Calculated properties

With DFT-r2SCAN, we obtain for Ac3Al5SnO14 (#150) a field gradient Vzz (Ac) of 22.3 ×10²¹ V/m², a field gradient's asymmetry (Ac) of 0.04, a field gradient Vzz (Sn) of -3.60 ×10²¹ V/m² and a field gradient's asymmetry (Sn) of 0.00.
Calculations on MoNi2Si2 (#127) with DFT-r2SCAN yield a field gradient Vzz (Mo) of 2.91 ×10²¹ V/m², a field gradient's asymmetry (Mo) of 0.00, a quadrupole coupling size (Mo) of 1.55 MHz, a highest NQR line (Mo) of 0.464 MHz, a field gradient Vzz (Ni) of 1.80 ×10²¹ V/m² and a field gradient's asymmetry (Ni) of 0.56.